crystal, symmetry, theory, volume of the unit cell [Å³], number of atoms in the cell
Tc2BaF11, "I4/mcm, #140", r2SCAN, 950.3, 56